(103) V$_{2}$La$_{3}$N$_{6}$ surface (space group I4/mmm, tetragonal), outermost layer La, subsurface 2 N by DFT (r2SCAN) => change in distance of the outermost La atoms from the slab midplane on relaxation -0.18 Å
V$_{4}$NbZr (space group F-43m, cubic) by hybrid DFT (HSE06) (remark: doubtful: it includes the strain energy of another functional's geometry) => ΔE$_{f}$ 0.03 eV per atom
ZnCu$_{8}$Ca$_{3}$ (space group R3m, rhombohedral) by DFT (r2SCAN) => hyperbolic spectral bandwidth Δ(ħω) 0.00 eV, average interband contribution to Im(ε) in the 800–2500 nm range 46
ScMgZnSn (space group Pmmm) by DFT (r2SCAN) => ΔE$_{f}$ -0.41 eV per atom
GaAgScLa (space group F-43m, cubic) by DFT (r2SCAN) => ΔE$_{f}$ -0.41 eV per atom
C$_{10}$H$_{14}$N$_{2}$O$_{6}$ (space group C2, monoclinic) by r2SCAN+rVV10 shifted to the HSE06 gap => n$_{∞}$ 1.67, electronic part of the relative permittivity (ε$_{el}$) 2.78, index of refraction at 589 nm 1.70, birefringence in the long-wavelength limit 0.223, birefringence at 589 nm 0.257, Abbe number (ν$_{d}$) 32
Zn2Ti3O8 (space group P4332) by DFT (r2SCAN) => rms vibrational amplitude of zinc along a single axis at T = 0 K 0.041 Å, rms vibrational amplitude of titanium along a single axis at T = 0 K 0.041 Å, rms vibrational amplitude of oxygen along a single axis at T = 0 K 0.054 Å
LaHfIn6 (space group P4/mmm) by DFT (r2SCAN) => bulk elastic modulus 66 GPa